Simulation summary

MgCuO₂ (magnesium copper oxide) [P4/mmm] | r2SCAN-L | unit cell volume 37.13 Å³ | number of formula units Z 1
KRb3Sr4Bi2As2 [Imm2] | optPBE-vdW | unit cell volume 1049 Å³ | number of formula units Z 2
LiCrTiO₄ (lithium chromium titanium oxide) [Imma] | r2SCAN+U | unit cell volume (Z = 4) 288.1 Å³
NbNiGe2Si2 [C2] | DFT (PBE) | unit cell volume (12 atoms) 183.1 Å³ | volume per atom 15.25 Å³